Calculated properties

Cs2Sn2Se5 (C2); r2SCAN+rVV10; cell volume V (18 atoms) 620.5 Å³; volume per atom 34.47 Å³
cubic perovskite BaSnO3; rigid-ion Morse (force field); unit cell volume (Z = 1) 70.20 Å³
4H-Cu (P63/mmc); DFT-LDA; volume of the unit cell 43.80 Å³; number of atoms in the cell 4
Ta3Nb4VC8 (Cm); MACE-MPA-0 (machine-learned potential); cell volume V 367.3 Å³; number of formula units Z 2
AgAlSe2 (P4_2/m); SevenNet-0 (machine-learned potential); cell volume V 271.1 Å³; number of formula units Z 2
B2 VRu (Pm-3m); PET-OMat-S (machine-learned potential); conventional cell volume (Z = 1) 27.16 Å³; volume per atom 13.58 Å³
MnFeTe2 (P-3m1); DFT (PBE); conventional cell volume (4 atoms) 79.49 Å³
LaTi2BiO6 (R32); r2SCAN meta-GGA; conventional cell volume (hexagonal axes, 30 atoms) 366.8 Å³; volume per atom 12.23 Å³